Simulation summary

Task: estimate the HSE06+D3 result for HgCr2Se4 [Fd-3m] (remark: D3 may have made this false).
Answer: conventional cell volume (56 atoms) 1206 Å³

Task: estimate the r²SCAN result for 14H-carborundum [P3m1, No. 156].
Answer: unit cell volume 289.3 Å³ and number of formula units Z 14